| compound | symmetry | case | theory | result |
|---|---|---|---|---|
| AlNbO4 | P2_12_12 | (100)-plane biaxial strain: +0.5% | PBEsol | energy relative to the unstrained cell 0.446 meV/atom; mean in-plane stress, positive in tension 1.681 GPa |
| Na2V3SeS6 | Amm2 | - | r²SCAN | volume 18.2 Å³ per atom |